Simulation summary

Within r2SCAN+SOC, electrons in BaDy2PdO5 (P4/mbm) is found to have a Seebeck coefficient at 300 K and a carrier concentration of 1e+18 cm⁻³ of -744 uV/K, a Seebeck coefficient at 300 K and a carrier concentration of 1e+19 cm⁻³ of -546 uV/K, a Seebeck coefficient at 300 K and a carrier concentration of 1e+20 cm⁻³ of -348 uV/K and a Seebeck coefficient at 300 K and a carrier concentration of 1e+21 cm⁻³ of -155 uV/K.
Within r2SCAN+SOC, free carriers (electrons) in Ba2O3Sr (Immm) is found to have a Seebeck coefficient at 300 K and a carrier concentration of 1e+18 cm⁻³ of -462 uV/K, a Seebeck coefficient at 300 K and a carrier concentration of 1e+19 cm⁻³ of -274 uV/K, a Seebeck coefficient at 300 K and a carrier concentration of 1e+20 cm⁻³ of -131 uV/K and a Seebeck coefficient at 300 K and a carrier concentration of 1e+21 cm⁻³ of -35 uV/K.